First-principles data

Compound	Symmetry	Method	Absorption threshold for vertical transitions at α = 1 μm⁻¹ [eV]	Calculated offset of the absorption onset above the band gap [eV]	Absorption threshold for vertical transitions at α = 10 μm⁻¹ [eV]	α_direct at λ = 589 nm [per μm]	Ideal solar cell efficiency η (thickness L = 0.5 μm, direct absorption) [%]
Ba2CmSbO6	R-3	r2SCAN shifted to the HSE06 gap	4.80	0.41	5.40	0.00	0.0
copper selenite (CuSeO₃)	P2₁/c, No. 14	r2SCAN+rVV10 shifted to the HSE06 gap	3.68	0.00	3.71	0.00	0.6